Calculated properties

[DFT (r2SCAN)] NbAsO4 (Pnna): energy above the hull (EAH) = 52 meV/atom, cohesive energy = 5.60 eV/atom, D_calc = 4.77 g/cm^3
[r²SCAN+U] CaV4O20P4 (P-1): energy above the hull (EAH) = 81 meV/atom, D_calc = 3.38 g/cm^3
[r²SCAN+rVV10] AgTlRb2Br4 (Cmcm): energy above the hull (EAH) = 63 meV/atom, cohesive energy = 2.93 eV/atom, D_calc = 4.67 g/cm^3, ΔHf (incl. SOC) = -1.261 eV/atom
[r²SCAN+rVV10] Sn2TeSe6 (C2/m): energy above the hull (EAH) = 8 meV/atom, cohesive energy = 3.14 eV/atom, D_calc = 5.74 g/cm^3, ΔHf (incl. SOC) = -0.285 eV/atom
[DFT (r2SCAN)] ThEuSi2O7 (C2): energy above the hull (EAH) = 52 meV/atom, cohesive energy = 6.78 eV/atom, D_calc = 5.75 g/cm^3, ΔHf (incl. SOC) = -3.382 eV/atom
[DFT (r2SCAN)] Mo2PrSbO9 (C2/c) (remark: 4f levels left out): energy above the hull (EAH) = 0.0 meV/atom, D_calc = 4.55 g/cm^3, ΔHf (incl. SOC) = -2.363 eV/atom
[r²SCAN+rVV10] TbCsGeBr6 (P312) (remark: 4f levels left out): energy above the hull (EAH) = 50 meV/atom, D_calc = 3.92 g/cm^3
[DFT (r2SCAN)] NbBa2O3N (Immm): energy above the hull (EAH) = 44 meV/atom, cohesive energy = 6.02 eV/atom, D_calc = 6.27 g/cm^3
[r²SCAN+rVV10] C15H9F5N2O2 (P-1): energy above the hull (EAH) = 313 meV/atom, cohesive energy = 5.18 eV/atom, D_calc = 1.79 g/cm^3
[DFT (r2SCAN)] PuSr3Na2O6 (C2/m): energy above the hull (EAH) = 27 meV/atom, cohesive energy = 5.08 eV/atom, D_calc = 5.79 g/cm^3, ΔHf (incl. SOC) = -2.773 eV/atom
[DFT (r2SCAN)] Zn2Cs2Si8O19 (C2): energy above the hull (EAH) = 9 meV/atom, cohesive energy = 5.86 eV/atom, D_calc = 3.52 g/cm^3
[r²SCAN+rVV10] PdBaCl5 (Immm): energy above the hull (EAH) = 17 meV/atom, cohesive energy = 3.56 eV/atom, D_calc = 3.87 g/cm^3
[DFT (r2SCAN)] Ba4TiRu3O12 (R-3m): energy above the hull (EAH) = 3 meV/atom, cohesive energy = 5.69 eV/atom, D_calc = 6.71 g/cm^3
[r²SCAN+U] MgNiW2O8 (P1): energy above the hull (EAH) = 52 meV/atom, D_calc = 7.08 g/cm^3
[DFT (r2SCAN)] Fr3Cm(PO4)2 (P-3m1): energy above the hull (EAH) = 9 meV/atom, D_calc = 6.89 g/cm^3, net magnetic moment = 0.00 μB per formula unit, ΔHf (incl. SOC) = -2.662 eV/atom
[DFT (r2SCAN)] Hf3Lu4O12 (P-1): energy above the hull (EAH) = 0.0 meV/atom, cohesive energy = 7.56 eV/atom, D_calc = 9.94 g/cm^3, ΔHf (incl. SOC) = -3.844 eV/atom